Calculated properties

Na₃LiH₄S₄ (space group P1, No. 1) (constrained to the Na₃LiH₄Se₄ lattice) was studied in r²SCAN, where its min. optical phonon freq. at Γ (imag. as negative) equals 77.82 1/cm, its mean clamped-ion dielectric constant equals 2.458 and its long-wavelength index of refraction (isotropic average) equals 1.568.
Ni₅SbTe₂ (space group I4/mmm, No. 139) was studied in r2SCAN+rVV10, where its min. optical phonon freq. at Γ (imag. as negative) equals 69.30 1/cm.
the barium calcium fluoride BaCaF₂ (space group R3̄m, No. 166) (ε_[112̄0] = -0.8%, uniaxial) was studied in PBEsol, where its min. optical phonon freq. at Γ (imag. as negative) equals 105.8 1/cm.
keutschite (AgCu₂AsS₄) was studied in r²SCAN, where its min. optical phonon freq. at Γ (imag. as negative) equals 36.79 1/cm.